First-principles data

[r2SCAN] tetragonal ScMgRu4Ga2 (space group #123): total spin moment per formula unit = 1.82 μB
[r2SCAN+rVV10] tetragonal Zn2GeTe4 (space group #121): total moment μ_tot = 0.00 μB per formula unit
[PBEsol] monoclinic NiCu3Al (space group #8): net moment = 0.17 μB/formula unit
[HSE06] monoclinic BaTeO3 (space group #11): magnetic moment per formula unit = 0.00 μB